Computed values

Task: estimate the r²SCAN result for Mo₃Ti₄ in C2/m, No. 12.
Answer: shortest distance from Mo to its first shell of neighbours 2.644 Å and longest distance from Mo to its first shell of neighbours 2.761 Å